Compound; Symmetry; Theory; Energy above the convex hull [meV atom⁻¹]; E_coh per atom [eV per atom]; Density of states at the Fermi level [per eV per atom]; γ_bare [mJ/(mol K²)]; Mass per unit volume [g/cm³]
orthorhombic Zn5GaAl2; Immm, #71; r²SCAN; 118; 2.05; 0.31; 5.92; 5.90
tetragonal YCoRh2C; P4/mmm, #123; r²SCAN; 129; 5.81; 0.30; 3.55; 8.95